Computed values

crystal	space group	theory	result
TiNbMo4	F-43m, no. 216	hybrid DFT (HSE06)	density of states within about 0.2 eV of the Fermi level 0.482 states/eV per atom
LaCoC2	Amm2, no. 38	DFT (r2SCAN)	shear modulus 80 GPa; Young's modulus 204 GPa